Calculated properties

compound	symmetry	system	theory	remark	result
monoclinic Y₂Cu₂MgS₅	No. 12	-	r2SCAN+rVV10	-	formation energy per atom -1.62 eV/atom
Cr2Ir	Fd-3m	-	r²SCAN	-	imaginary part of the interband dielectric function at 0.5 eV 171; imaginary part of the interband dielectric function at 0.75 eV 111; imaginary part of the interband dielectric function at 1 eV 46; imaginary part of the interband dielectric function at 1.25 eV 30; imaginary part of the interband dielectric function at 1.5 eV 39; imaginary part of the interband dielectric function at 2 eV 41
monoclinic Sc₂Pt₂In₃Al	No. 8	-	r²SCAN	-	abs. cross section per particle volume (small sphere in water, 400–700 nm) 16 μm²/μm³; abs. cross section per particle volume (small sphere in water, 700–1350 nm) 5.0 μm²/μm³
triclinic Zr₁₁VO₂₄	No. 1	-	r2SCAN+U	without LO-TO splitting	highest optical phonon frequency at Γ 772 cm⁻¹
YAgZn11	C2/m	-	r²SCAN	-	mean Y Bader volume 16.3 Å^3; mean Ag Bader volume 18.3 Å^3; mean Zn Bader volume 15.2 Å^3
tetragonal Li₂CaSiO₄	No. 121	-	r²SCAN	-	per-axis rms displacement of Li atoms from equilibrium at 0 K 0.078 Å; per-axis rms displacement of Ca atoms from equilibrium at 0 K 0.049 Å; per-axis rms displacement of Si atoms from equilibrium at 0 K 0.041 Å; per-axis rms displacement of O atoms from equilibrium at 0 K 0.056 Å
NpOSe	P4/nmm	neutral O vacancy, 24-atom cell, from the pure elements	PBEsol	doubtful	formation energy 4.83 eV
orthorhombic Th₂Hg₃Sn₃	No. 47	-	r²SCAN	-	5s orbital population per Sn atom (occupied states) 1.5; barycentre of the filled part of the Sn 5s band referenced to the Fermi energy -7.24 eV; 5p orbital population per Sn atom (occupied states) 2.7; barycentre of the filled part of the Sn 5p band referenced to the Fermi energy -2.65 eV
orthorhombic CsNa₂Bi	No. 59	-0.5% uniaxial strain along [010]	r²SCAN	-	calculated E_gap 0.38 eV
cubic Zr₂Co₆B	No. 225	-	r²SCAN	-	d(log moment)/d(log volume) 1.53; incompressibility K 210 GPa
TiRhPt	P63/mmc	-	r²SCAN	-	calculated band gap including spin-orbit coupling 0.00 eV
Heusler Co₂MnSi	No. 225	-	r²SCAN	-	bulk elastic modulus 238 GPa
rhombohedral CrVSe₃	No. 148	-	r²SCAN	-	magnetization 0.58 T; electron spin polarisation at εF 98 %
tetragonal SnTiO₃	-	-	TASK	doubtful	conduction-band effective mass 1.14 m_e
Mg5Ag3In	P63/mcm	-	r²SCAN	-	imaginary part of the interband dielectric function at 3 eV 5.7; imaginary part of the interband dielectric function at 5 eV 1.2
rhombohedral LuCoH₆	No. 166	-	LDA	-	lowest optical phonon frequency at Γ (imaginary shown as negative) 71.61 cm⁻¹; average electronic part of the relative permittivity 10.16; mean long-wavelength refractive index 3.188; signed birefringence (nε − nω) 0.165
monoclinic KHf(CO₃)(PO₄)	No. 4	-	r²SCAN	-	m*_DOS (electrons) 10 m_e; effective density of states at the conduction band edge at 300 K 8.3e+20 cm⁻³; energy separation to the next conduction band 0.00 eV; mdh* 42 m_e; effective density of states for holes at T = 300 K 6.7e+21 cm⁻³; energy spacing of the two uppermost valence bands 0.00 eV
orthorhombic Ta₂CoB₂	No. 71	on the lattice of Mo2CoB2	LDA	-	mean density of states in a window of roughly ±0.2 eV centred on EF 0.531 states/eV per atom
monoclinic BiHgO₂Cl	No. 11	-	r2SCAN+rVV10	-	conduction-band effective mass 1.00 m_e
KPtSn3	I4mm	-	r²SCAN	-	mean atoms-in-molecules (AIM) charge on K 0.76 e; mean atoms-in-molecules (AIM) charge on Pt -1.22 e; mean atoms-in-molecules (AIM) charge on Sn 0.15 e
orthorhombic Ca₃Sn₂O₇	No. 36	at 600 K	r²SCAN	-	phonon frequency at which cumulative κ_lat reaches 50% of the total 68 cm⁻¹; phonon frequency at which cumulative κ_lat reaches 90% of the total 262 cm⁻¹
monoclinic Bi₄I	No. 12	-	r2SCAN+rVV10	-	D(EF) 0.28 per eV per atom
BaMg2Ga6	Immm	-	r²SCAN	-	plasma energy 3.92 eV; root mean square (RMS) electron velocity on the Fermi surface 6.80 ×10⁵ m/s; ρ0λ product 22.3 ×10⁻¹⁶ Ω m²; minimum plasma energy ħω_p 3.48 eV; Drude plasma energy (maximum over directions) 4.37 eV; product of bulk resistivity and mean free path (ρ0λ) along the optimal axis 17.4 ×10⁻¹⁶ Ω m²
wurtzite-stannite Cu₂ZnSiSe₄	-	neutral Zn vacancy defect, Zn-rich	r²SCAN	-	formation energy before geometry optimization 1.76 eV; change in total magnetic moment 0.0 Bohr magnetons
hexagonal SrPt₂Cd₃	No. 191	-	HSE06	-	formation energy per atom -0.54 eV/atom
SrNbO₃(100)/Si₃Ge(112) [diamond structure (110)]	-	-	r2SCAN+rVV10	this method failed a lab check: work of separation	W_sep 2.09 J m-2
rhombohedral NaNbO₃	No. 161	-	r2SCAN+rVV10	-	total magnetic moment per atom 0.00 Bohr magnetons per atom
SrSbAsO6	P312	+4.5% shear strain between [1-100] and [0001]	HSE06	-	threshold energy for strong absorption (10 per micrometer) 5.901 eV; optical reflectivity at a wavelength of 589 nm 7.961 %; n(589 nm) 1.786; optical extinction coefficient at a wavelength of 589 nm 0.000; n(193 nm) 2.150; optical extinction coefficient at a wavelength of 193 nm 0.305
Pm-3m RuAl(100) on F-43m GaN(100)	-	-	r2SCAN+rVV10 with HSE06 band edges	this method failed a lab check: a barrier's change between two metals on one substrate	Schottky barrier height for electrons 1.17 eV; Schottky barrier height for holes 1.84 eV
Sr2ZnPbTe4	P2/m	-	PBEsol	-	lowest optical phonon frequency at Γ (imaginary shown as negative) -42.00 cm⁻¹
Sc2Pt3In2	C2/m	-	r²SCAN	-	5p orbital population per In atom (occupied states) 2.2; barycentre of the filled part of the In 5p band referenced to the Fermi energy -3.65 eV
melt-quenched amorphous Al-Hf-O (cation ratio Al:Hf = 60:40)	-	-	r2SCAN+rVV10	a learned potential made the glass	high-frequency dielectric constant 3.52; static dielectric constant (electronic + ionic) 12.8